cubic Mn1 Pt1 Rh1 Zn1 [F-43m] / r2SCAN / G 69.5 GPa / Young's modulus of elasticity 186 GPa / Poisson's ratio 0.34 / mass per unit volume 12.4 g cm⁻³ / incompressibility K 188 GPa / universal elastic anisotropy index 1.9
rhombohedral Al2 As1 In3 P4 [R3m] / GFN1-xTB (tight binding) / lowest optical phonon frequency at Γ (imaginary shown as negative) 27.77 cm-1
monoclinic C4 Ta2 Ti1 V1 [P2/m] / r2SCAN+D3(BJ)+SOC / V/N 10.2 Å³/atom
orthorhombic As1 Pd1 S1 [Pca21] / r2SCAN / (ρλ)_max (worst transport axis) 23.0 ×10⁻¹⁶ Ω m²
monoclinic Mn1 O4 Te1 [P2/c] / r2SCAN+U / theoretical bandgap energy 0.48 eV
HfO1.71N0.19 deposited on GaN / r2SCAN with hybrid band edges (remark: a learned potential made the glass; this method failed a lab check: barrier for electrons) / conduction band step from GaN to HfO1.71N0.19 1.68 eV
ZrSiTe contact to SnS2 monolayer / r2SCAN+rVV10 / W_ad (unrelaxed) 0.248 J/m2 / monolayer–substrate separation 3.485 Å / work function Φ of the contact 4.913 eV / ΔE_vac on adding the sheet 0.318 eV
tetragonal Cu1 K5 O2 Po1 [P4/mmm] / r2SCAN+rVV10 / per-axis rms displacement of K atoms from equilibrium at 298 K 0.152 Å / per-axis rms displacement of Cu atoms from equilibrium at 298 K 0.116 Å / per-axis rms displacement of Po atoms from equilibrium at 298 K 0.134 Å / per-axis rms displacement of O atoms from equilibrium at 298 K 0.130 Å
monoclinic Ag2 F14 Mg1 Zr2 [C2/m] / r2SCAN / electron density-of-states effective mass 6.6 m₀ / CB effective density of states at room temperature 4.3e+20 per cm³ / CB1–CB2 separation within the CBM spin channel 0.06 eV / hole mass 4.9 m₀ / hole density-of-states effective mass 7.5 m₀ / effective valence band density of states (300 K) 5.2e+20 per cm³
tetragonal Ru1 Si2 Ta2 [P4/mbm] / r2SCAN / solar absorptance at zero transmittance 48 % / visible light transmittance of a 10 nm film 18 % / spectral width of the hyperbolic regime 0.00 eV / average interband dielectric loss factor ε″ over the 800–2500 nm band 25
ZrTiGa2 [P4/mmm] / r2SCAN / G 70.1 GPa / Young's modulus of elasticity 174 GPa / Poisson's ratio 0.24 / mass per unit volume 6.72 g cm⁻³ / incompressibility K 113 GPa / universal elastic anisotropy index 0.55
Rb5Au2Te [I4/mcm] / r2SCAN / interband contribution to ε_2 at 0.5 eV 2.4 / interband contribution to ε_2 at 0.75 eV 1.1 / interband contribution to ε_2 at 1 eV 0.93 / interband contribution to ε_2 at 1.25 eV 1.4 / interband contribution to ε_2 at 1.5 eV 2.7 / interband contribution to ε_2 at 2 eV 0.34